formula, symmetry, system, theory, remark, calculated E_gap [eV], experiment
magnesium pyroborate, P1, -, HSE06, -, 6.5, -
Mn5O8, C2/m, -, HSE06, -, 2.5, -
Bi2PdO4, P4/ncc, -, GW (G₀W₀@HSE06), -, 1.8, -
Ge6Si5C5, Cm, at p = 2 GPa, LDA, -, 0.0, -
HoIrSi2, Cmcm, -, r2SCAN, 4f levels left out, 0.0, -
Ca3Au9Zn2, Immm, -, r2SCAN, -, 0.0, -
LaNb4O6, P4/mmm, -, r2SCAN, -, 0.0, -
NaSrZrSbO6, F-43m, -, HSE06, -, 5.5, -
TaZn2Sb, I-4m2, -, M06-SX, -, 0.0, -
Pd6Pt5In, Cmmm, -, r2SCAN, -, 0.0, -
K2MoBr6, I4/m, -, HSE06, -, 1.4, -
NaSrCeBr6, P-31c, -, HSE06, -, 4.8, -
Fe3(PO4)2·4H2O, P21/c, -, HSE06, -, 4.2, -
FeAlO3, Pnma, -, HSE06, -, 3.7, -
Bi2GeTe4, R-3m, -, r2SCAN+rVV10, -, 0.8, band gap 0.19 eV (trigonal)
Ti8MoSb2, Immm, -, r2SCAN, -, 0.0, -
Hg3ZrSe2Br6, P21/c, -, HSE06, -, 3.0, -
Mg6ZnSe3Te4, R3m, -, HSE06, -, 2.6, -
olivine cadmium orthogermanate, -, structure relaxed at the r²SCAN level, evGW0, -, 3.5, band gap 3.15 eV (indirect)
Ca5Zn4Ge, P4/mmm, -, r2SCAN, -, 0.0, -
Cs2Rb3KTa2O8, R3, -, PBE0, -, 5.7, -
Tl5At2Cl3, C2/m, -, r2SCAN+rVV10, -, 2.0, -
ScIrGa, P-62m, "(10-10) surface, 12.1 Å film", HSE06, -, 0.0, -
CrPd9Bi2, P4/mmm, -, HSE06, -, 0.0, -
Fe3GaAl2, P4/mmm, "-3.6% biaxial strain in the (001) plane, other dimensions held", HSE06, -, 0.0, -
Ca2Fe3O8, P-1, -, HSE06, -, 2.1, -
Sr3C4Te, C2/m, -, HSE06, -, 1.6, -
Ti3Ru3BP2, P-62m, on the lattice of Sc3Ru3BP2, TM, -, 0.0, -
Mg4BiSbN, Cmcm, -, HSE06, -, 0.0, -
La12Ni5Sn, Immm, -, r2SCAN, -, 0.0, -
Ca2AsPS6, R3, (0001) plane strained biaxially by -0.5%, HSE06+D3, -, 3.5, -
SrCa2Rh3O8, R3m, -, HSE06, -, 0.1, -